Ni1 W3 (space group Pm-3m, No. 221); PBEsol; lowest zone-center optical phonon frequency (negative if imaginary): 152.5 cm⁻¹
Hf1 N3 Ti2 (space group I4/mmm, No. 139); PW91; ΔH_f: -2.02 eV atom⁻¹